{"compound": "chalcopyrite ZnGeP2", "space_group": "I-42d", "system": "temperature: 300", "observed": "thermal conductivity 36 W/(m K) (chalcopyrite, single crystal, along c)", "method": "HSE06 hybrid DFT", "lattice part of the thermal conductivity parallel to c at 300 K (Boltzmann transport theory, HSE06 hybrid DFT) [W m⁻¹ K⁻¹]": 41.89}